compound, space group, theory, result
Sb4S3Te3, Cm, r2SCAN+rVV10, conventional cell volume 579.6 Å³; number of formula units Z 2
tetragonal MgCuZn, "I4mm, tetragonal", SCAN+rVV10, unit cell volume (6 atoms) 86.24 Å³
orthorhombic Sr₅Ge₂Po₂, "Cmce, orthorhombic", r2SCAN meta-GGA, cell volume V 1238 Å³; number of atoms in the cell 36
tetragonal Ga₂AlBSb₄, "I4̄2m, tetragonal", r2SCAN meta-GGA, unit cell volume 415.0 Å³; number of atoms in the cell 16; volume per atom 25.94 Å³
tetragonal In₂GaAlP₄, "P4̄m2, tetragonal", GFN1-xTB (tight binding), unit cell volume 190.7 Å³; number of atoms in the cell 8
orthorhombic Ba₂SnS₄, "Ama2, orthorhombic", r2SCAN+D3(BJ), unit cell volume 840.4 Å³; number of atoms in the cell 28
In2Al2AsN3, P3m1, DFT-LDA, cell volume (8 atoms) 120.8 Å³; volume per atom 15.10 Å³
monoclinic CsRb₂KAu₂Bi₂, "Pm, monoclinic", mBEEF, volume of the unit cell (8 atoms) 332.9 Å³
Li5AlS4, P21/m, r2SCANh, cell volume V (20 atoms) 331.8 Å³; volume per atom 16.59 Å³
orthorhombic C₆H₅I₂N, "P2₁2₁2₁, orthorhombic", rVV10, volume of the unit cell (56 atoms) 789.9 Å³
Y2O3, R3m, PET-OMat-S+D3(BJ) (machine-learned potential), "unit-cell volume (hexagonal axes, Z = 3) 226.7 Å³"
tetragonal ordered Ge₀.₅Si₀.₅C, "P4̄m2, tetragonal", GFN1-xTB (tight binding), conventional cell volume (4 atoms) 47.08 Å³
rhombohedral BiTiO₃, "R3̄c, rhombohedral", r2SCAN meta-GGA, "volume of the conventional unit cell (hexagonal axes, 30 atoms) 361.5 Å³; volume per atom 12.05 Å³"
AgMg4V3O12, I-42d, r2SCAN meta-GGA, volume of the unit cell 916.8 Å³; number of atoms in the cell 80; volume per atom 11.46 Å³
CsRb2MgCl5, Immm, r2SCAN+rVV10, volume of the conventional unit cell 556.6 Å³; number of formula units Z 2
orthorhombic MnScO₃, "Pnma, orthorhombic", r2SCAN+U, volume of the conventional unit cell (20 atoms) 205.8 Å³
monoclinic Cu₂Ga₂Te₃S, "C2, monoclinic", r2SCAN meta-GGA, unit-cell volume 398.4 Å³; number of atoms in the cell 16
HfNbNi2, P21/m, r2SCAN meta-GGA, conventional cell volume 121.6 Å³; number of atoms in the cell 8
monoclinic InGaSe₃, "Cm, monoclinic", r2SCAN+rVV10, conventional cell volume 267.5 Å³; number of atoms in the cell 10
AgPbScF6, P-31c, r2SCAN meta-GGA, cell volume V 298.6 Å³; number of formula units Z 2
cubic YRe₂, "Fd3̄m, cubic", r2SCAN meta-GGA, conventional cell volume (Z = 8) 446.9 Å³; volume per atom 18.62 Å³
cubic LaY₃Al₄O₁₂, "Im3̄m, cubic", DFT (PBEsol), unit cell volume 406.5 Å³; number of formula units Z 2
triclinic Pa₂Pd₃Ge₄, "P1̄, triclinic", r2SCAN meta-GGA, unit cell volume (18 atoms) 340.9 Å³; volume per atom 18.94 Å³
monoclinic La₂NiP, "P2₁/m, monoclinic", r2SCAN meta-GGA, volume of the unit cell (8 atoms) 189.5 Å³; volume per atom 23.69 Å³
hexagonal BaSrNi₂O₆, "P6̄m2, hexagonal", r2SCAN meta-GGA, conventional cell volume 125.9 Å³; number of atoms in the cell 10
orthorhombic MnAl₂B, "Pmmn, orthorhombic", r2SCAN meta-GGA, unit cell volume 192.2 Å³; number of atoms in the cell 16; volume per atom 12.01 Å³
tetragonal In₂AgZn, "P4mm, tetragonal", vdW-DF2, conventional cell volume (4 atoms) 106.1 Å³; volume per atom 26.52 Å³
rhombohedral Mg₂Cd₃S₄Se, "R3m, rhombohedral", DFT (PBEsol), unit cell volume (hexagonal axes) 745.2 Å³; number of formula units Z 3
KLa2FeO4, P-6m2, r2SCAN+U, unit-cell volume 148.7 Å³; number of atoms in the cell 8
rhombohedral CdPb₇Te₈, "R3m, rhombohedral", DFT (PBEsol), "cell volume V (hexagonal axes, Z = 3) 2046 Å³"
monoclinic Sr₆SbAs₂I₃, "C2/m, monoclinic", r2SCAN+rVV10, volume of the conventional unit cell (24 atoms) 881.3 Å³
monoclinic Pd₅Pt₅Al₂, "C2/m, monoclinic", r2SCAN meta-GGA, unit cell volume (Z = 2) 354.5 Å³